Computed values

According to r2SCAN+rVV10 shifted to the HSE06 gap, Cs2CdTe2 (space group Ibam) has a refractive index for 589 nm light polarised parallel to the a-axis of 2.30, an index of refraction for b-polarized light (589 nm) of 2.32 and a refractive index n in the crystallographic c direction at λ = 589 nm of 2.43.
According to r2SCAN+rVV10 shifted to the HSE06 gap, C12H24N3O12Tb (space group R3, rhombohedral) has a refractive index perpendicular to the c axis at 589 nm of 1.62 and a refractive index n in the crystallographic c direction at λ = 589 nm of 1.66.
At the r2SCAN shifted to the HSE06 gap level, Ir3PaBa4O12 (space group R-3m, rhombohedral) shows a refractive index perpendicular to the c axis at 589 nm of 2.33 and a refractive index n in the crystallographic c direction at λ = 589 nm of 4.62.
At the r2SCAN shifted to the HSE06 gap level, zirconium fluoride (ZrF4) (space group I4_1/amd, tetragonal) shows a refractive index perpendicular to the c axis at 589 nm of 1.63 and a refractive index n in the crystallographic c direction at λ = 589 nm of 1.59. Measurements on ZrF4 (monoclinic, C2/c) find a refractive index of 1.59 (at 589 nm). Measurements on ZrF4 (phase not stated) find a refractive index of 1.59 (monoclinic).
At the DFT-r2SCAN level, IrMo3V4 (space group P4/mmm, tetragonal) (remark: doubtful: two programs disagree under PBEsol) shows a refractive index n (λ = 589 nm) of 3.450, an absorption index k at 589 nm of 4.225 and an absorption index k at 193 nm of 2.850.
According to r2SCAN+U shifted to the HSE06 gap, LaNiPuO6 (space group P-31c) has a refractive index perpendicular to the c axis at 589 nm of 2.49 and a refractive index n in the crystallographic c direction at λ = 589 nm of 2.35.
At the r2SCAN+rVV10 shifted to the HSE06 gap level, CsLiBr2 (space group P4/nmm) shows a refractive index perpendicular to the c axis at 589 nm of 1.74 and a refractive index n in the crystallographic c direction at λ = 589 nm of 1.73.
At the r2SCAN+rVV10 shifted to the HSE06 gap level, C14H14ClN (space group P-1, triclinic) shows a n (λ = 589 nm, E at 12° to b) of 1.59, a principal refractive index at 589 nm (43° from a) of 1.95 and a 589 nm refractive index for polarization 40° off the c-axis of 2.13.
At the r2SCAN+rVV10 shifted to the HSE06 gap level, C9H8Br2O3 (space group P2_1, monoclinic) shows a refractive index for 589 nm light polarised parallel to the a-axis of 1.65, a RI (λ = 589 nm, ⊥ ab plane) of 1.82 and an index of refraction for b-polarized light (589 nm) of 2.04.
At the r2SCAN+rVV10 shifted to the HSE06 gap level, ordered Cd0.5Zn0.5Te0.5Se0.5 (space group R3m, rhombohedral) shows a refractive index perpendicular to the c axis at 589 nm of 2.84 and a refractive index n in the crystallographic c direction at λ = 589 nm of 2.92.
According to r2SCAN+rVV10 shifted to the HSE06 gap, C12H12Br4N2O4 (space group C2/c) has a refractive index for 589 nm light polarised parallel to the a-axis of 1.75, an index of refraction for b-polarized light (589 nm) of 1.82 and a RI (λ = 589 nm, ⊥ ab plane) of 1.85.
According to r2SCAN+rVV10 shifted to the HSE06 gap, Pu2BiK3Te6 (space group C2/m, monoclinic) has a RI (λ = 589 nm, ⊥ ab plane) of 2.52, an index of refraction for b-polarized light (589 nm) of 2.87 and a refractive index for 589 nm light polarised parallel to the a-axis of 2.96.
According to r2SCAN shifted to the HSE06 gap, LaAlF6 (space group R-3m) has a refractive index perpendicular to the c axis at 589 nm of 1.51 and a refractive index n in the crystallographic c direction at λ = 589 nm of 1.52.
At the r2SCAN shifted to the HSE06 gap with spin–orbit coupling level, Tl2AtBr (space group R-3m, rhombohedral) shows a refractive index perpendicular to the c axis at 589 nm of 3.15 and a refractive index n in the crystallographic c direction at λ = 589 nm of 3.04.
According to r2SCAN shifted to the HSE06 gap with spin–orbit coupling, AuCdNaTe2 (space group Pccm, orthorhombic) has a refractive index for 589 nm light polarised parallel to the a-axis of 2.98, an index of refraction for b-polarized light (589 nm) of 3.48 and a refractive index n in the crystallographic c direction at λ = 589 nm of 2.93.
According to r2SCAN shifted to the HSE06 gap with spin–orbit coupling, GaScBi2O6 (space group P2_1/c, monoclinic) has an index of refraction for b-polarized light (589 nm) of 2.58, a 589 nm index of refraction with vibration direction nearly normal to (001) of 2.63 and a principal refractive index at 589 nm (8° from a) of 2.65.
At the r2SCAN+rVV10 shifted to the HSE06 gap level, ordered Cs1.5Rb0.5AgAs (space group Pm, monoclinic) shows a principal refractive index at 589 nm (34° from a) of 2.65, a 589 nm refractive index for polarization 51° off the c-axis of 3.42 and an index of refraction for b-polarized light (589 nm) of 3.50.
At the r2SCAN shifted to the HSE06 gap level, Ga3Na3GeO8 (space group R-3m, rhombohedral) shows a refractive index perpendicular to the c axis at 589 nm of 1.80 and a refractive index n in the crystallographic c direction at λ = 589 nm of 1.72.
At the r2SCAN+rVV10 shifted to the HSE06 gap level, HoLa2Tl3S6 (space group C2/m, monoclinic) shows an index of refraction for b-polarized light (589 nm) of 2.71, a refractive index for 589 nm light polarised parallel to the a-axis of 2.71 and a RI (λ = 589 nm, ⊥ ab plane) of 2.75.
According to r2SCAN shifted to the HSE06 gap, PrSO5H (space group P2_1/c, monoclinic) has a 589 nm refractive index for polarization 20° off the c-axis of 1.73, an index of refraction for b-polarized light (589 nm) of 1.75 and a principal refractive index at 589 nm (41° from a) of 1.75.
At the r2SCAN+U shifted to the HSE06 gap level, ordered scheelite-type bismuth iron molybdate shows an index of refraction for b-polarized light (589 nm) of 2.33, a principal refractive index at 589 nm (29° from a) of 2.43 and a 589 nm refractive index for polarization 46° off the c-axis of 2.46.
At the r2SCAN+rVV10 shifted to the HSE06 gap level, Pb6MoO12B2 (space group Cmcm, orthorhombic) shows a refractive index for 589 nm light polarised parallel to the a-axis of 2.28, an index of refraction for b-polarized light (589 nm) of 2.26 and a refractive index n in the crystallographic c direction at λ = 589 nm of 2.26.
According to r2SCAN shifted to the HSE06 gap, K5NpO6 (space group C2/m) has a principal refractive index at 589 nm (11° from a) of 1.83, an index of refraction for b-polarized light (589 nm) of 1.83 and a 589 nm refractive index for polarization 32° off the c-axis of 1.85.
According to r2SCAN shifted to the HSE06 gap, PaNiBaS3 (space group Cmcm, orthorhombic) has a refractive index for 589 nm light polarised parallel to the a-axis of 2.77, an index of refraction for b-polarized light (589 nm) of 2.71 and a refractive index n in the crystallographic c direction at λ = 589 nm of 4.25.
At the r2SCAN+U shifted to the HSE06 gap level, dichromium pentoxide (Cr2O5) (space group P2_12_12_1, orthorhombic) shows a refractive index for 589 nm light polarised parallel to the a-axis of 4.10, an index of refraction for b-polarized light (589 nm) of 2.71 and a refractive index n in the crystallographic c direction at λ = 589 nm of 2.77.
According to r2SCAN+U shifted to the HSE06 gap, SrLaTi2O6 (space group Pc) has a RI (λ = 589 nm, ⊥ ab plane) of 0.52, an index of refraction for b-polarized light (589 nm) of 1.40 and a refractive index for 589 nm light polarised parallel to the a-axis of 1.44.
At the r2SCAN shifted to the HSE06 gap level, PaNaK2O4 (space group P2/m, monoclinic) shows a principal refractive index at 589 nm (52° from a) of 1.70, an index of refraction for b-polarized light (589 nm) of 1.79 and a 589 nm refractive index for polarization 35° off the c-axis of 1.83.
According to r2SCAN shifted to the HSE06 gap, Li2NdReN4 (space group Pmn21) has a refractive index for 589 nm light polarised parallel to the a-axis of 2.79, an index of refraction for b-polarized light (589 nm) of 2.64 and a refractive index n in the crystallographic c direction at λ = 589 nm of 2.65.
According to r2SCAN shifted to the HSE06 gap, LiInC2N4 (space group Pbcn, orthorhombic) has a refractive index for 589 nm light polarised parallel to the a-axis of 2.46, an index of refraction for b-polarized light (589 nm) of 1.73 and a refractive index n in the crystallographic c direction at λ = 589 nm of 1.73.
According to r2SCAN shifted to the HSE06 gap, K2PbSc2O6 (space group C2/m) has a RI (λ = 589 nm, ⊥ ab plane) of 1.83, a refractive index for 589 nm light polarised parallel to the a-axis of 2.03 and an index of refraction for b-polarized light (589 nm) of 2.03.
According to r2SCAN shifted to the HSE06 gap, BaGeSi3O9 (space group P-6c2, hexagonal) has a refractive index perpendicular to the c axis at 589 nm of 1.66 and a refractive index n in the crystallographic c direction at λ = 589 nm of 1.65.
According to r2SCAN+rVV10 shifted to the HSE06 gap, Am(NO3)(SO4)·3H2O (space group P2_1/m, monoclinic) has a principal refractive index at 589 nm (24° from a) of 1.55, an index of refraction for b-polarized light (589 nm) of 1.65 and a 589 nm refractive index for polarization 20° off the c-axis of 1.68.